DFT results

* P42/nmc ZrO2(101)/P63/mmc MoS2(0001) interface: r2SCAN+rVV10 work of separation 0.35 J/m², shortest distance across 2.92 Å, interface dipole -0.01 eV
* K6AuH2F3 [C2/m]: r2SCAN with spin–orbit coupling valence spin splitting 0.00 meV, valence spin splitting coefficient α 0.00 eV Å, conduction spin splitting 0.00 meV, conduction spin splitting coefficient α 0.00 eV Å